Calculations on amorphous La62Al22Si16 oxide with r2SCAN meta-GGA (remark: a learned potential made the glass) yield a calculated E_gap (incl. tail states) of 4.276 eV.

Calculations on amorphous Al45Si42La13 oxynitride with 33% N with HSE06 hybrid DFT (remark: a learned potential made the glass) yield a calculated E_gap (incl. tail states) of 4.286 eV.